First-principles data

* Ba5Nb5O14 [P2/m]: Meep, on r²SCAN WGP extinction ratio at 248 nm 16.2 dB, wire grid polarizer transmission (248 nm) 58 %
* Cr2O6Pd [Pnnm]: Meep, on r²SCAN+U with the gap of HSE06 WGP extinction ratio at 248 nm 42.0 dB, wire grid polarizer transmission (248 nm) 43 %
* CuO3Ta [R-3]: Meep, on r²SCAN+U with the gap of HSE06 WGP extinction ratio at 248 nm 9.4 dB, wire grid polarizer transmission (248 nm) 51 %